## In2Ga3P3S3 (space group Pmm2), at 600 K
DFT (r2SCAN) results
intragranular κ_lat along the a axis (grain size 100 nm): 3.9 W/(m·K)
lattice thermal conductivity κ_L of an individual 100 nm crystallite along the b axis: 1.1 W/(m·K)
phonon thermal conductivity in the c direction inside one 100 nm grain: 1.8 W/(m·K)

## HgZnTe2 (space group Cm), at 300 K
r²SCAN+rVV10 results
intragranular κ_lat along the a axis (grain size 100 nm): 0.54 W/(m·K)
lattice thermal conductivity κ_L of an individual 100 nm crystallite along the b axis: 0.99 W/(m·K)
phonon thermal conductivity in the c direction inside one 100 nm grain: 0.63 W/(m·K)